Calculated properties

SrCu2GeS4 (P3221) by r2SCAN -> heat of formation -0.96 eV/atom
Ba2SiAs3 (Cmce) by r2SCAN+rVV10 -> heat of formation -0.96 eV/atom
In4AgCuAu2Te8 (Amm2) by LDA (remark: doubtful: it includes the strain energy of another functional's geometry) -> heat of formation -0.09 eV/atom
Ca2KIO6 (Pmn21) by r2SCAN -> heat of formation -1.95 eV/atom
TaScO3S (P-1) by r2SCAN+rVV10 -> heat of formation -2.98 eV/atom
L12-ordered Pt3Co by PET-OMat-S (machine-learned potential) -> heat of formation -0.07 eV/atom
TaCr2C (Cmmm) by r2SCAN -> heat of formation -0.01 eV/atom
Ca4BiTeSBr (I-4m2) by rev-vdW-DF2 -> heat of formation -1.68 eV/atom
Sn2FeSrGe (I4mm) by r2SCAN+rVV10 -> heat of formation -0.23 eV/atom
Ga6La2Ca (P6/mmm) by r2SCAN -> heat of formation -0.74 eV/atom
In2Tl3KI6 (C2/m) by r2SCAN+rVV10 -> heat of formation -0.79 eV/atom
CdSnGeAsP (P1) by r2SCAN -> heat of formation -0.11 eV/atom
InCu2Sr6 (Immm) by r2SCAN -> heat of formation -0.12 eV/atom
ZnHOF (R3m), initialized in the R3m phase by SOGGA11 -> heat of formation -1.37 eV/atom
YbNaP2S6 (P-1) by r2SCAN -> heat of formation -0.98 eV/atom
MoCrY2CSi2 (Cm) by PBEsol -> heat of formation -0.64 eV/atom
RhIn6 (P4/mmm) by BEEF-vdW -> heat of formation -0.09 eV/atom
FeSbO4 (I41md) by r2SCAN+U -> heat of formation -1.69 eV/atom
MnEuKO3 (Cmcm) by r2SCAN+U -> heat of formation -2.28 eV/atom
CdK2Rb2As2 (R-3m) by r2SCAN+rVV10 -> heat of formation -0.52 eV/atom
ThLa3Si8 (C222) by r2SCAN -> heat of formation -0.67 eV/atom
Ag3GeTe4 (Pmn21) by SevenNet-l3i5 (machine-learned potential) -> heat of formation -0.09 eV/atom
ordered Zr0.5Hf0.5Si0.5Ge0.5 (Pmmm) by r2SCAN -> heat of formation -0.53 eV/atom
GaIn3P3As (Pm) by PET-OMat-S (machine-learned potential) -> heat of formation -0.25 eV/atom
ZnMgC (P-43m) by PBEsol -> heat of formation 0.43 eV/atom
orthorhombic ZnGeN2 (Pna21) by MS2 -> heat of formation -0.24 eV/atom
InLi2RbBr4Cl2 (P-1) by PET-MAD-S 1.6 (machine-learned potential) -> heat of formation -1.72 eV/atom
Nb3TiHf2O9N3 (P21) by HSE06 -> heat of formation -2.60 eV/atom
Ni5PtB6 (Cm) by r2SCAN+rVV10 -> heat of formation -0.11 eV/atom
HgAg2SiTe2Se2 (C2) by r2SCAN+rVV10 -> heat of formation -0.19 eV/atom
CuLi6B4O10 (P-1) by r2SCAN+U -> heat of formation -2.41 eV/atom
Sc17KSe25 (P1) by r2SCAN -> heat of formation -1.93 eV/atom